DFT results

Calculations on cubic V₆CoPd (#200) with r²SCAN yield a cell volume V of 104.2 Å³ and a number of formula units Z of 1. Calculations on Cu2InAlTe4 (I-4) with r²SCAN+rVV10 yield a unit cell volume of 454.2 Å³ and a number of atoms in the cell of 16. Calculations on Mg5PdSn (P4/mmm) with HISS yield a unit cell volume (Z = 1) of 148.3 Å³. With PBEsol, we obtain for hexagonal RbSc₁₅O₄ (#187) a volume of the conventional unit cell of 381.8 Å³ and a number of formula units Z of 1. Calculations on InAlP2 (P-4m2) with GFN1-xTB (tight binding) yield a unit cell volume of 95.00 Å³, a number of formula units Z of 1 and a volume per atom of 23.75 Å³. Calculations on tetragonal FeGeAl (#107) with PBEsol yield a volume of the unit cell (Z = 2) of 77.22 Å³. Calculations on tetragonal In₂TeSe (#123) with r²SCAN yield a unit cell volume of 111.2 Å³, a number of formula units Z of 1 and a volume per atom of 27.81 Å³. With PBE, we obtain for tetragonal BaPtSi (#109) a unit-cell volume (12 atoms) of 302.6 Å³. Calculations on hexagonal NbCu (#194) with r²SCAN+SOC yield a unit-cell volume of 65.26 Å³ and a number of formula units Z of 2. With MACE-MPA-0 (machine-learned potential), we obtain for triclinic Sr₄Ni₄Sb₃AsN₂ (#1) a unit cell volume (14 atoms) of 295.1 Å³ and a volume per atom of 21.08 Å³. Calculations on orthorhombic CSe₂ (carbon diselenide) (#60) with PET-OMat-S+D3(BJ) (machine-learned potential) yield a unit cell volume (12 atoms) of 349.4 Å³. With AM05, we obtain for tetragonal Zn₄P₂BrCl (#82) a unit cell volume of 365.2 Å³, a number of formula units Z of 2 and a volume per atom of 22.82 Å³. Calculations on hexagonal ZrAgGa (#194) with HSE06 yield a unit cell volume of 110.3 Å³ and a number of formula units Z of 2. With PBEsol, we obtain for orthorhombic Ag₂HfSe₃ (#36) a cell volume V of 598.8 Å³ and a number of formula units Z of 4. With PET-OMat-S (machine-learned potential), we obtain for tetragonal KAgC₂ (#123) a volume of the unit cell of 100.7 Å³ and a number of formula units Z of 1. Calculations on monoclinic PbCu₂(TeO₃)₂Cl₂ (#4) with r²SCAN yield a cell volume of 438.6 Å³ and a number of atoms in the cell of 26. Calculations on monoclinic Ba₄ZnCd (#10) with SG4 yield a unit cell volume of 254.8 Å³ and a number of formula units Z of 1. Calculations on orthorhombic Fe₂CoNiB₂ (#28) with PET-OMat-S (machine-learned potential) yield a unit cell volume of 106.6 Å³ and a number of formula units Z of 2. With r²SCAN, we obtain for tetragonal Ag₂CdSiS₄ (#121) a cell volume V of 356.3 Å³ and a number of formula units Z of 2. With SOGGA, we obtain for rhombohedral BeHg₃Te₃S (#160) a unit cell volume (hexagonal axes) of 676.5 Å³ and a number of atoms in the cell of 24. Calculations on monoclinic AgZn₂AlS₃O (#8) with LDA yield a volume of the unit cell (Z = 2) of 275.5 Å³ and a volume per atom of 17.22 Å³. With vdW-DF-C09, we obtain for BaMgIn3 (I-4m2) a unit cell volume of 288.8 Å³ and a number of atoms in the cell of 10. Calculations on trigonal EuZn₂As₂ (#164) with PBE yield a volume of the conventional unit cell (Z = 1) of 110.2 Å³. Calculations on Pb4S3Te (Cm) with revPBE yield a unit cell volume of 599.3 Å³, a number of atoms in the cell of 16 and a volume per atom of 37.46 Å³.